Ga2SY6 in P21/c was studied in r²SCAN, where its ωp equals 1.24 eV, its √⟨v_F²⟩ equals 2.01 ×10⁵ m/s, its resistivity–mean free path product (ρλ) equals 71.4 ×10⁻¹⁶ Ω m², its minimum plasma energy ħω_p equals 0.99 eV, its Drude plasma energy (maximum over directions) equals 1.42 eV and its ρλ product along the best axis equals 58.2 ×10⁻¹⁶ Ω m².
Within r²SCAN, FeNi2W in I-4m2 is found to have an ωp of 4.26 eV, a √⟨v_F²⟩ of 3.02 ×10⁵ m/s, a resistivity–mean free path product (ρλ) of 9.79 ×10⁻¹⁶ Ω m², a minimum plasma energy ħω_p of 4.25 eV, a Drude plasma energy (maximum over directions) of 4.27 eV and a ρλ product along the best axis of 9.27 ×10⁻¹⁶ Ω m².
Within r²SCAN+rVV10, LiSbSn2Te4 in P2/m is found to have an ωp of 1.78 eV, a √⟨v_F²⟩ of 6.18 ×10⁵ m/s, a resistivity–mean free path product (ρλ) of 103 ×10⁻¹⁶ Ω m², a minimum plasma energy ħω_p of 1.13 eV, a Drude plasma energy (maximum over directions) of 2.10 eV and a ρλ product along the best axis of 81.8 ×10⁻¹⁶ Ω m².
Al2O9Sr3Ta in P-3m1 was studied in r²SCAN, where its ωp equals 1.53 eV, its √⟨v_F²⟩ equals 2.23 ×10⁵ m/s, its resistivity–mean free path product (ρλ) equals 47.7 ×10⁻¹⁶ Ω m², its minimum plasma energy ħω_p equals 0.27 eV, its Drude plasma energy (maximum over directions) equals 1.86 eV and its ρλ product along the best axis equals 32.1 ×10⁻¹⁶ Ω m².
Within r²SCAN, Cd3Tm in Cmcm is found to have an ωp of 4.86 eV, a √⟨v_F²⟩ of 7.17 ×10⁵ m/s, a resistivity–mean free path product (ρλ) of 15.9 ×10⁻¹⁶ Ω m², a minimum plasma energy ħω_p of 3.94 eV, a Drude plasma energy (maximum over directions) of 5.67 eV and a ρλ product along the best axis of 11.5 ×10⁻¹⁶ Ω m².
Pd4Sc3Si6Y2 in Immm was studied in r²SCAN, where its ωp equals 2.22 eV, its √⟨v_F²⟩ equals 3.32 ×10⁵ m/s, its resistivity–mean free path product (ρλ) equals 38.4 ×10⁻¹⁶ Ω m², its minimum plasma energy ħω_p equals 1.58 eV, its Drude plasma energy (maximum over directions) equals 2.92 eV and its ρλ product along the best axis equals 25.8 ×10⁻¹⁶ Ω m².
GaRhSr in Pnma was studied in r²SCAN, where its ωp equals 3.24 eV, its √⟨v_F²⟩ equals 4.54 ×10⁵ m/s, its resistivity–mean free path product (ρλ) equals 22.6 ×10⁻¹⁶ Ω m², its minimum plasma energy ħω_p equals 2.03 eV, its Drude plasma energy (maximum over directions) equals 3.80 eV and its ρλ product along the best axis equals 16.7 ×10⁻¹⁶ Ω m².
Within r²SCAN, YMnSe3 in Pnma is found to have an ωp of 1.37 eV, a √⟨v_F²⟩ of 2.43 ×10⁵ m/s, a resistivity–mean free path product (ρλ) of 72.5 ×10⁻¹⁶ Ω m², a minimum plasma energy ħω_p of 1.06 eV, a Drude plasma energy (maximum over directions) of 1.65 eV and a ρλ product along the best axis of 54.1 ×10⁻¹⁶ Ω m².
In8La2Zn in P4/mmm was studied in r²SCAN, where its ωp equals 5.02 eV, its √⟨v_F²⟩ equals 7.73 ×10⁵ m/s, its resistivity–mean free path product (ρλ) equals 16.1 ×10⁻¹⁶ Ω m², its minimum plasma energy ħω_p equals 4.46 eV, its Drude plasma energy (maximum over directions) equals 5.28 eV and its ρλ product along the best axis equals 15.3 ×10⁻¹⁶ Ω m².
Within r²SCAN, AgGa3La2Pd4 in P-4m2 is found to have an ωp of 4.49 eV, a √⟨v_F²⟩ of 5.27 ×10⁵ m/s, a resistivity–mean free path product (ρλ) of 13.5 ×10⁻¹⁶ Ω m², a minimum plasma energy ħω_p of 3.48 eV, a Drude plasma energy (maximum over directions) of 4.91 eV and a ρλ product along the best axis of 11.0 ×10⁻¹⁶ Ω m².
Within r²SCAN, MnSiZr in P-62m is found to have an ωp of 2.12 eV, a √⟨v_F²⟩ of 2.61 ×10⁵ m/s, a resistivity–mean free path product (ρλ) of 32.6 ×10⁻¹⁶ Ω m², a minimum plasma energy ħω_p of 1.61 eV, a Drude plasma energy (maximum over directions) of 2.89 eV and a ρλ product along the best axis of 19.2 ×10⁻¹⁶ Ω m².
Within r²SCAN, Ca3O6Ru in R-3 is found to have an ωp of 0.79 eV, a √⟨v_F²⟩ of 0.86 ×10⁵ m/s, a resistivity–mean free path product (ρλ) of 72.5 ×10⁻¹⁶ Ω m², a minimum plasma energy ħω_p of 0.58 eV, a Drude plasma energy (maximum over directions) of 0.88 eV and a ρλ product along the best axis of 61.0 ×10⁻¹⁶ Ω m².
Li2SbSe3 in C2/m was studied in r²SCAN, where its ωp equals 2.33 eV, its √⟨v_F²⟩ equals 3.97 ×10⁵ m/s, its resistivity–mean free path product (ρλ) equals 37.3 ×10⁻¹⁶ Ω m², its minimum plasma energy ħω_p equals 2.08 eV, its Drude plasma energy (maximum over directions) equals 2.53 eV and its ρλ product along the best axis equals 31.3 ×10⁻¹⁶ Ω m².
La4SiBiSe2 in P2/m was studied in r²SCAN+rVV10, where its ωp equals 3.11 eV, its √⟨v_F²⟩ equals 6.20 ×10⁵ m/s, its resistivity–mean free path product (ρλ) equals 31.7 ×10⁻¹⁶ Ω m², its minimum plasma energy ħω_p equals 2.99 eV, its Drude plasma energy (maximum over directions) equals 3.21 eV and its ρλ product along the best axis equals 30.3 ×10⁻¹⁶ Ω m².
AlB6Cr4 MAB phase was studied in r²SCAN, where its ωp equals 2.73 eV, its √⟨v_F²⟩ equals 3.00 ×10⁵ m/s, its resistivity–mean free path product (ρλ) equals 21.3 ×10⁻¹⁶ Ω m², its minimum plasma energy ħω_p equals 1.21 eV, its Drude plasma energy (maximum over directions) equals 3.41 eV and its ρλ product along the best axis equals 14.1 ×10⁻¹⁶ Ω m².
TaNbNi14 in P4/mmm was studied in r²SCAN, where its ωp equals 2.58 eV, its √⟨v_F²⟩ equals 2.00 ×10⁵ m/s, its resistivity–mean free path product (ρλ) equals 19.9 ×10⁻¹⁶ Ω m², its minimum plasma energy ħω_p equals 1.91 eV, its Drude plasma energy (maximum over directions) equals 2.85 eV and its ρλ product along the best axis equals 17.0 ×10⁻¹⁶ Ω m².
Au3Ca in Pmmn was studied in r²SCAN, where its ωp equals 5.99 eV, its √⟨v_F²⟩ equals 9.33 ×10⁵ m/s, its resistivity–mean free path product (ρλ) equals 13.7 ×10⁻¹⁶ Ω m², its minimum plasma energy ħω_p equals 5.73 eV, its Drude plasma energy (maximum over directions) equals 6.18 eV and its ρλ product along the best axis equals 13.1 ×10⁻¹⁶ Ω m².
Within r²SCAN, Ba2CuNi3Si2 in P3m1 is found to have an ωp of 4.83 eV, a √⟨v_F²⟩ of 5.45 ×10⁵ m/s, a resistivity–mean free path product (ρλ) of 12.9 ×10⁻¹⁶ Ω m², a minimum plasma energy ħω_p of 1.29 eV, a Drude plasma energy (maximum over directions) of 5.84 eV and a ρλ product along the best axis of 8.96 ×10⁻¹⁶ Ω m².
Within r²SCAN, BNi4Pd2Sc2 in P4/mmm is found to have an ωp of 2.79 eV, a √⟨v_F²⟩ of 2.63 ×10⁵ m/s, a resistivity–mean free path product (ρλ) of 18.3 ×10⁻¹⁶ Ω m², a minimum plasma energy ħω_p of 1.82 eV, a Drude plasma energy (maximum over directions) of 3.17 eV and a ρλ product along the best axis of 14.5 ×10⁻¹⁶ Ω m².
Ti6CN in C2/m was studied in r²SCAN, where its ωp equals 3.21 eV, its √⟨v_F²⟩ equals 2.92 ×10⁵ m/s, its resistivity–mean free path product (ρλ) equals 14.6 ×10⁻¹⁶ Ω m², its minimum plasma energy ħω_p equals 2.79 eV, its Drude plasma energy (maximum over directions) equals 3.93 eV and its ρλ product along the best axis equals 9.95 ×10⁻¹⁶ Ω m².
Within r²SCAN, Ru3Ta in P-6m2 is found to have an ωp of 6.17 eV, a √⟨v_F²⟩ of 4.78 ×10⁵ m/s, a resistivity–mean free path product (ρλ) of 7.04 ×10⁻¹⁶ Ω m², a minimum plasma energy ħω_p of 4.23 eV, a Drude plasma energy (maximum over directions) of 6.94 eV and a ρλ product along the best axis of 5.84 ×10⁻¹⁶ Ω m².
As2BaRh4 in P42/mnm was studied in r²SCAN, where its ωp equals 3.53 eV, its √⟨v_F²⟩ equals 3.57 ×10⁵ m/s, its resistivity–mean free path product (ρλ) equals 14.7 ×10⁻¹⁶ Ω m², its minimum plasma energy ħω_p equals 2.47 eV, its Drude plasma energy (maximum over directions) equals 5.02 eV and its ρλ product along the best axis equals 7.27 ×10⁻¹⁶ Ω m².
LaCr4C4 in I4/m was studied in r²SCAN, where its ωp equals 1.78 eV, its √⟨v_F²⟩ equals 1.82 ×10⁵ m/s, its resistivity–mean free path product (ρλ) equals 30.3 ×10⁻¹⁶ Ω m², its minimum plasma energy ħω_p equals 1.65 eV, its Drude plasma energy (maximum over directions) equals 2.01 eV and its ρλ product along the best axis equals 23.2 ×10⁻¹⁶ Ω m².
Within r²SCAN, CRhRu2Sc in P4/mmm is found to have an ωp of 4.27 eV, a √⟨v_F²⟩ of 4.97 ×10⁵ m/s, a resistivity–mean free path product (ρλ) of 14.0 ×10⁻¹⁶ Ω m², a minimum plasma energy ħω_p of 3.64 eV, a Drude plasma energy (maximum over directions) of 4.56 eV and a ρλ product along the best axis of 12.6 ×10⁻¹⁶ Ω m².